r2SCAN predicts that tetragonal YTi2In4 (I4/mmm, no. 139) has a N(EF) of 0.53 per eV per atom.
r2SCAN predicts that orthorhombic YHfGe4 (Amm2, no. 38) has a N(EF) of 0.25 per eV per atom.
r2SCAN gives tetragonal NbMn2Ni9 (P4/mmm, no. 123) a N(EF) of 0.52 per eV per atom.
r2SCAN predicts that orthorhombic MgAgGa6 (Cmmm, no. 65) has a N(EF) of 0.35 per eV per atom.